{"formula": "Cs2RbGe2Br7", "sg": "C2/m", "case": "interstitial Br, in equilibrium with the phases into which the crystal would decompose", "xc": "r2SCAN+rVV10 with HSE06 band edges", "remark": "further charges may be stable", "defect formation energy at the valence band maximum (q = 0) [eV]": 0.69, "defect formation energy at the valence band maximum (q = -1) [eV]": 0.90}
{"formula": "IrMg₃Pd₂", "sg": "Cmmm", "xc": "r2SCAN meta-GGA", "Ir 5d PDOS at EF (states/eV/Ir atom)": 0.27, "Pd 4d PDOS at EF (states/eV/Pd atom)": 0.095}
{"formula": "OZn", "sg": "P6₃mc", "xc": "r2SCAN with spin–orbit coupling", "remark": "The undoped crystal's own electrons and holes change the coefficient by 10 μV/K or more up to 10¹⁸ per cm³ at 900 K, and the second set's often at heavier doping and lower temperature too. Those values hang on the gap, and on giving electrons and holes the same relaxation time. r2SCAN usually makes a gap too narrow", "intrinsic a-axis thermopower at 600 K [μV K⁻¹]": -781, "intrinsic a-axis thermopower at 900 K [μV K⁻¹]": -504, "intrinsic Scc(600 K) [μV K⁻¹]": -880, "intrinsic Scc(900 K) [μV K⁻¹]": -609}
{"formula": "B₂CoO₆Sn", "sg": "R3̄", "case": "(0001)-oriented surface, terminated by half a plane of Co, with BO₃ beneath", "xc": "r2SCAN+U", "shift of the outer Co atoms toward the vacuum, relative to the slab midplane [angstrom]": -0.64}
{"formula": "GeNb₂Ru₅", "sg": "Pbam", "xc": "r2SCAN meta-GGA", "wavelength of the dip in reflectivity [nm]": 620, "dip reflectance [%]": 56}
{"formula": "La₃N₄Y", "sg": "Pm3̄m", "xc": "r2SCAN meta-GGA", "me* [m_0]": 0.23}
{"formula": "Co₂CsP₂", "sg": "I4/mmm", "xc": "SevenNet-0 (machine-learned potential)", "remark": "without LO-TO splitting", "highest-frequency Γ mode without LO–TO splitting [cm^-1]": 348}
{"formula": "CuPd (110)/TaB (111) stack", "xc": "r2SCAN+rVV10", "W_sep [J/m²]": 4.08, "work of adhesion (capped at twice the metal surface energy) [J/m²]": 3.90, "contact angle [degrees]": 0, "interface distance d_int [angstrom]": 1.82}
{"formula": "Na4SrGe2Se6", "sg": "C2", "xc": "r2SCAN+rVV10", "magnitude of e²qQ/h at the Ge site [MHz]": 25.4, "maximum germanium nuclear quadrupole resonance (NQR) frequency [MHz]": 4.23}
{"formula": "In₂O₆Rb₃Tl", "sg": "C2/m", "xc": "r2SCAN meta-GGA", "E above hull [meV atom⁻¹]": 2, "cohesive energy per atom [eV/atom]": 3.71, "mass per unit volume [g cm⁻³]": 6.83, "ΔHf (incl. SOC) [eV/atom]": -1.521}
{"formula": "RbCmSe₄", "sg": "P4/nbm", "xc": "r2SCAN+rVV10", "me* [m_0]": 0.53}
{"formula": "AuC₂Zr₄", "sg": "Cmcm", "xc": "r2SCAN meta-GGA", "DOS at EF with SOC [per eV per atom]": 0.54}
{"formula": "Al₂MgS₄", "sg": "R3̄m", "xc": "HSE06 hybrid DFT", "ε_inf": 4.45, "refractive index (RI)": 2.11, "Δn": 0.064, "optical reflectivity at photon energies below Eg": 0.127, "electronic contribution to the polarizability [Å³ per formula unit]": 18.3}
{"formula": "Ag₂In₂SeTe₃", "sg": "C2", "case": "F in an interstitial position (Fᵢ)", "xc": "a hydrogen-like model (on r2SCAN+rVV10's band mass)", "remark": "a hydrogen-like estimate", "defect acceptor level above the valence band edge [eV]": 0.05, "deepest defect transition level, from the nearer of the VBM and CBM [eV]": 0.05}
{"formula": "ZrRu4Sn3", "sg": "I4/mmm", "xc": "r2SCAN meta-GGA", "shear modulus of elasticity [GPa]": 86.2, "elastic modulus (E) [GPa]": 226, "Poisson's ratio σ": 0.31, "mass per unit volume [g cm⁻³]": 10.7, "bulk modulus B [GPa]": 200, "universal anisotropy index (5G_V/GR + KV/KR − 6)": 0.05}
{"formula": "AlPtSr₂", "sg": "Amm2", "xc": "r2SCAN meta-GGA", "hyperbolic window width [eV]": 0.00, "mean imaginary part of the interband dielectric function from 800 to 2500 nm": 26}
{"formula": "Hf4MnIn3", "sg": "P4/mmm", "xc": "r2SCAN meta-GGA", "mean atomic volume [A^3/atom]": 20.6}
{"formula": "Y6SiTe5", "sg": "C2/m", "xc": "r2SCAN+rVV10", "real part ε1 of the complex permittivity for 633 nm light": 4.5, "ε″(633 nm)": 4.5}
{"formula": "CuO₈P₂V", "sg": "P2₁/m", "xc": "r2SCAN meta-GGA", "bulk modulus B [GPa]": 51}
{"formula": "Ca₂S₄Zr", "sg": "Pbam", "xc": "r2SCAN meta-GGA", "average Ca vibrational frequency ωav [cm^-1]": 173, "average Zr vibrational frequency ωav [cm^-1]": 143, "average S vibrational frequency ωav [cm^-1]": 229}
{"formula": "C14H12S6", "sg": "C2/c", "xc": "r2SCAN+rVV10", "C11 [GPa]": 38.0, "C12 [GPa]": 2.9, "C13 [GPa]": 14.0, "C22 [GPa]": 19.0, "C23 [GPa]": 3.0, "C33 [GPa]": 26.3}
{"formula": "zircon GdO₄V", "case": "Zr-on-Gd substitution (Zr_Gd), substitution level 1/6", "xc": "vdW-DF2", "remark": "doubtful: it includes the strain energy of another functional's geometry", "substitution energy [eV]": 1.60}
{"formula": "SnTe₄V", "sg": "P6̄m2", "xc": "r2SCAN+rVV10", "magnetic moment per atom [μB per atom]": 0.17}
{"formula": "Hf3V8W", "sg": "P3m1", "xc": "r2SCAN meta-GGA", "remark": "metallic, and in good metals electrons carry most of the heat", "K/μ": 13.7, "vl [km s⁻¹]": 4.36, "transverse speed of sound [km s⁻¹]": 1.12, "Debye-averaged speed of sound [km s⁻¹]": 1.28, "Debye temperature TD [K]": 153, "glass limit of κ_lat [W/(m·K)]": 0.59}
{"formula": "L12 AlCu₃", "xc": "r2SCAN meta-GGA", "energy below which phonons contribute half of the electrical resistivity at 77 K [meV]": 15}
{"formula": "AgCoZr₄", "sg": "P4/mmm", "case": "(1 1 0)-oriented surface, d_slab = 6.8 Å", "xc": "r2SCAN meta-GGA", "density of states N(E) averaged over approximately EF ± 0.2 eV [states/eV per atom]": 1.012, "spin polarization near the Fermi level [%]": 18.71, "maximum local spin moment [Bohr magnetons]": 1.467}
{"formula": "CaO", "xc": "r2SCAN+U", "shear modulus of elasticity [GPa]": 82.1, "elastic modulus (E) [GPa]": 200, "lab value": "shear modulus = 80.59 GPa (B1), Young's modulus = 200 GPa (ceramic)"}
{"formula": "CsCl-type RhIn", "sg": "Pm-3m", "case": "-2% biaxial strain in the (001) plane", "xc": "r2SCAN+rVV10", "remark": "doubtful", "E_strain [meV atom⁻¹]": -2.107}
{"formula": "Cl₈Ga₂HgSr", "sg": "R3̄", "xc": "r2SCAN+rVV10", "in-plane electron effective mass m*ab [m_0]": 0.84, "effective electron mass in the c direction [m_0]": 1.3}
{"formula": "O₀.₀₆₇Te₀.₉₃₃", "sg": "P3₁21", "case": "randomly mixed alloy", "xc": "r2SCAN+rVV10", "remark": "The cell didn't keep the structure that is given, since its atoms moved up to 0.9 Å from their sites, so its values are those of a distorted form", "formation energy from the elements [eV/atom]": -0.02}
{"formula": "P-31m Ta2N(10-10) on R-3m NaN3(01-12)", "xc": "r2SCAN+rVV10", "remark": "this method failed a lab check: work of separation", "W_sep [J/m²]": 2.05}
{"formula": "Ag2ZnSiS4", "sg": "Pmn21", "case": "Al on Zn's site", "xc": "DD-RSH-CAM", "remark": "further charges may be stable", "transition level (+/−) above Ev [eV]": 2.93, "transition level (+/−) below Ec [eV]": 0.13}